DFT results

| compound | space group | method | result |
|---|---|---|---|
| CsAgPaSe4 | P21/m | r2SCAN+rVV10 | states at the Fermi level 0.12 per eV per atom |
| SrCoSi | P4/nmm, No. 129 | r2SCAN+rVV10, harmonic | lowest optical phonon at Γ (negative if imaginary) by r2SCAN 95 cm⁻¹; highest phonon at Γ without the LO shift by r2SCAN 403 cm⁻¹; lowest phonon among the waves that double the cell (negative if imaginary) by r2SCAN 27 cm⁻¹; most imaginary phonon (negative, or 0 if there is none) by r2SCAN 0 cm⁻¹; top of the phonon spectrum by r2SCAN 403 cm⁻¹; mean phonon frequency by r2SCAN 221 cm⁻¹ |
| RbKCuAs | P21/m | r2SCAN+rVV10 shifted to the HSE06 gap | refractive index at 589 nm (at 33° from a) 2.50; refractive index at 589 nm (at 50° from c) 2.89; refractive index at 589 nm (along b) 3.26 |
| CoInTaSe3 | P2_1/m, No. 11 | DFT (r2SCAN) | mean Bader charge (Co) 0.30 e; mean Bader charge (In) 0.64 e; mean Bader charge (Ta) 1.68 e; mean Bader charge (Se) -0.88 e |